crystal, symmetry, method, aggregate compressional wave velocity VP [km s⁻¹], transverse elastic wave velocity in the polycrystal [km s⁻¹], Debye temperature from elastic wave velocities [K]
Ti2Y2SiGe, Imma, DFT-PBEsol, 5.601, 3.105, 378.4